| crystal | symmetry | functional | partial DOS of Zn 3d states at E_F per eV and Zn atom | partial DOS of In 5s states at E_F per eV and In atom | partial DOS of In 5p states at E_F per eV and In atom |
|---|---|---|---|---|---|
| ZnIn7 | Fm-3m, No. 225 | r²SCAN | 0.005 | 0.13 | 0.27 |